formula  symmetry  case  experiment  theory  remark  result
Ba2Bi3  Immm  Bi migration by the interstitial mechanism, path: the easiest  -  r²SCAN+rVV10 on a learned potential's paths  -  activation barrier for hopping 0.05 eV
zinc-blende GaSb  -  Sn$_\text{i}$ diffusion, 2+ charge state  -  RPA+ on HSE06's orbitals  The program warned of gap_may_close  barrier to long-range migration in 3D 1.42 eV
4H-SiC  -  Li$_\text{i}$ diffusion, 1+ charge state  -  RPA+ on HSE06's orbitals  this method missed its lab check  ΔE$_{m}$ for migration in the (0 0 1) plane 2.01 eV
corundum Al$_{2}$O$_{3}$  R-3c, No. 167  V$_\text{O}$-mediated F$_\text{O}$ diffusion, 3+ charge state  -  r2SCAN  The guest and the vacancy have formal charges of one sign, so they may repel, and be kept together only by the definition  E$_{mig}$ for 3D diffusion 1.55 eV; max. E$_{TS}$ over solute jumps 1.55 eV
wurtzite GaN  -  Au$_\text{i}$ diffusion, 1+ charge state  -  RPA+ on HSE06's orbitals  this method missed its lab check  ΔE$_{m}$ for migration in the (0 0 1) plane 1.10 eV
α-quartz SiO$_{2}$  -  Cu$_\text{i}$ diffusion, 1+ charge state  -  RPA+ on r²SCAN's orbitals  this method missed its lab check  activation energy for migration along [0 0 1] 0.05 eV
zinc-blende ZnS  -  Mg$_\text{i}$ diffusion, 2+ charge state  -  RPA+ on r²SCAN's orbitals  this method missed its lab check  barrier to long-range migration in 3D 0.96 eV
polar orthorhombic HfO$_{2}$  -  V$_\text{Hf}$-mediated Sr$_\text{Hf}$ diffusion, 6- charge state  -  RPA+ on r²SCAN's orbitals  this method missed its lab check  activation energy for migration along [0 0 1] 2.95 eV
orthorhombic YF$_{3}$  -  Fe$_\text{i}$ diffusion, 3+ charge state, unpaired electrons: 5  -  RPA+ on r²SCAN's orbitals  this method missed its lab check  activation energy for migration along [0 1 0] 1.87 eV
monoclinic ZrO$_{2}$  -  In$_\text{i}$ diffusion, 1+ charge state  -  RPA+ on HSE06's orbitals  this method missed its lab check  ΔE$_{m}$ for migration in the (1 0 0) plane 2.15 eV
zinc-blende GaP  F-43m, No. 216  Mo$_\text{i}$ diffusion, neutral charge state  -  HSE06  If the spin changes on the way, to 4 unpaired electrons, the barrier in r2SCAN could be as low as 1.72 eV; If the spin changes on the way, to 4 unpaired electrons, the barrier in HSE06 could be as low as 1.74 eV; If the spin changes on the way, to 2 unpaired electrons, the barrier in r2SCAN in the smaller cell could be as low as 2.10 eV  E$_{mig}$ for 3D diffusion 2.45 eV
zinc-blende BN  -  V$_\text{B}$-mediated Si$_\text{B}$ diffusion, 2- charge state  -  r2SCAN  this method missed its lab check  barrier to long-range migration in 3D 3.83 eV
zinc-blende AlAs  F-43m, No. 216  Mo$_\text{i}$ diffusion, neutral charge state  -  r2SCAN  At the highest saddle the closed shell isn't the lowest electronic state; If the spin changes on the way, to 4 unpaired electrons, the barrier in r2SCAN could be as low as 2.25 eV; If the spin changes on the way, to 4 unpaired electrons, the barrier in HSE06 could be as low as 2.22 eV; If the spin changes on the way, to 2 unpaired electrons, the barrier in r2SCAN in the smaller cell could be as low as 2.72 eV  E$_{mig}$ for 3D diffusion 3.23 eV
ordered zinc-blende SiGe  -  Pd$_\text{i}$ diffusion, neutral charge state  -  RPA+ on r²SCAN's orbitals  -  barrier to long-range migration in 3D 0.25 eV
bixbyite Y$_{2}$O$_{3}$  Ia-3, No. 206  Sb$_\text{i}$ diffusion, 5+ charge state  -  HSE06  r2SCAN's barrier changed by -0.42 eV from the smaller supercell to the larger, so it may not be converged in the cell's size; In r2SCAN a form with the displaced host atom further from the guest, or the host further rearranged, lies up to 0.3 eV below the lowest compact form  E$_{mig}$ for 3D diffusion 1.88 eV
rhombohedral YOF  R-3m, No. 166  H$_\text{i}$ diffusion, 1+ charge state  -  HSE06  -  ΔE$_{m}$ for migration in the (0 0 1) plane 0.38 eV
HfSiO4  -  Fe migration by the interstitial mechanism, zircon-type, charge 0, unpaired electrons: 2  -  RPA+ on HSE06's orbitals  this method missed its lab check  activation energy for migration along [0 0 1] 0.44 eV
diamond-cubic Ge  Fd-3m, No. 227  Fe$_\text{i}$ diffusion, neutral charge state, unpaired electrons: 2  -  r2SCAN  The search reached its limit of time before it had tried every likely hop, so a lower path is likelier than usual; By the program's test, r2SCAN's top is a crossing of two electronic states, and not a smooth saddle  E$_{mig}$ for 3D diffusion 0.27 eV
bcc Nb  Im-3m, No. 229  V$_\text{Nb}$-mediated Ru$_\text{Nb}$ diffusion  Nb (phase not stated): activation energy of diffusion 460.1 kJ/mol (polycrystal, for Ru, 2026 to 2342 K)  r2SCAN  -  E$_{mig}$ for 3D diffusion 1.70 eV; max. E$_{TS}$ over solute jumps 1.70 eV; activation energy for diffusion 4.30 eV; energy of vacancy formation 2.82 eV; solute–vacancy pair binding energy (negative = repulsive) 0.23 eV
zinc-blende GaAs  -  Au$_\text{i}$ diffusion, 1+ charge state  -  HSE06  -  barrier to long-range migration in 3D 0.21 eV
bulk 2H-MoS$_{2}$  -  Ru$_\text{i}$ diffusion, neutral charge state  -  CCSD(T) embedded in RPA+  At the highest saddle the closed shell isn't the lowest electronic state; If the spin changes on the way, to 2 unpaired electrons, the barrier in r2SCAN could be as low as 0.87 eV; If the spin changes on the way, to 2 unpaired electrons, the barrier in HSE06 could be as low as 0.78 eV; The program warned of gap_may_close; The region's orbitals weren't clearly set apart from the rest in both structures, so the two regions may not be alike; The program warned of embedding_orbital_count_uncertain and gap_may_close; this method missed its lab check  ΔE$_{m}$ for migration in the (0 0 1) plane 1.23 eV
tetragonal SnO  -  Na$_\text{i}$ diffusion, 1+ charge state  -  RPA+ on r²SCAN's orbitals  this method missed its lab check  ΔE$_{m}$ for migration in the (0 0 1) plane 0.55 eV
ordered ferroelectric HfZrO$_{4}$  -  Zn$_\text{i}$ diffusion, 2+ charge state  -  RPA+ on r²SCAN's orbitals  this method missed its lab check  activation energy for migration along [1 0 0] 1.66 eV
wurtzite ZnO  -  Al$_\text{i}$ diffusion, 3+ charge state  -  CCSD(T) embedded in RPA+  In r2SCAN a form with the displaced host atom further from the guest, or the host further rearranged, lies up to 0.3 eV below the lowest compact form; this method missed its lab check  ΔE$_{m}$ for migration in the (0 0 1) plane 1.68 eV